First-principles data

r2SCAN+D4 run on Bi2WO6 in Fmm2 finished: calculated density = 9.37 g/cm3, energy above the lowest-energy combination of other phases = 11 meV atom⁻¹ [experimental value: Bi2WO6 (Pca21): density = 9.5 g/cm³]
HSE06 run on orthorhombic Li-Ca-Mg-Bi compound Li3CaMg2Bi3 in Imm2, no. 44 finished: magnetic moment = 0.00 Bohr magnetons per atom